Computed values

We ran HSE on CuCr4VOS7 (#160) and found that its calculated minimum direct energy gap is 1.80 eV. We ran HSE on CaTi2O4 (#63) and found that its calculated minimum direct energy gap is 2.02 eV, its mass density is 4.33 g/cc and its signed distance to the hull of all other phases (positive above) is -43 meV atom⁻¹.